With PBEsol+DMFT, we obtain for Hf2Mn6B in Fm-3m a Sommerfeld coefficient of 131.76 mJ/(mol K²).
Calculations on a (001) film of Ti2Co (about 10 Å thick ({100} on the underlying cubic axes), with Nb for the outermost Ti) with PBEsol+DMFT yield a Sommerfeld coefficient of 25.284 mJ/(mol K²).
Calculations on GaRu2Sc3 in P4/mmm with PBEsol+DMFT yield a Sommerfeld coefficient of 8.118 mJ/(mol K²).
Calculations on TiTa2Si3C6 in P3m1 (+3.6% shear strain between [0001] and [11-20]) with PBEsol+DMFT yield a Sommerfeld coefficient of 13.94 mJ/(mol K²).
Calculations on GaNi2Y in R-3m with PBEsol+DMFT yield a Sommerfeld coefficient of 6.640 mJ/(mol K²).
With PBEsol+DMFT, we obtain for AlNiCo2 in P4/mmm a Sommerfeld coefficient of 55.00 mJ/(mol K²).
With PBEsol+DMFT, we obtain for Nb2FeIr3 in Cmmm a Sommerfeld coefficient of 11.766 mJ/(mol K²).
With PBEsol+DMFT, we obtain for PdIrSc2 in Cmmm a Sommerfeld coefficient of 4.404 mJ/(mol K²).
With PBEsol+DMFT, we obtain for SnAuRhTi in F-43m a Sommerfeld coefficient of 8.016 mJ/(mol K²).
Calculations on Ta5Nb in P-3m1 (-1.5% uniaxial strain along [0001]) with PBEsol+DMFT yield a Sommerfeld coefficient of 20.562 mJ/(mol K²).
Calculations on GaCu2RuSc4 in R-3m with PBEsol+DMFT yield a Sommerfeld coefficient of 11.984 mJ/(mol K²).
With PBEsol+DMFT, we obtain for the Fe3As(111) surface in Pm-3m (6.2 Å film) a Sommerfeld coefficient of 148.00 mJ/(mol K²).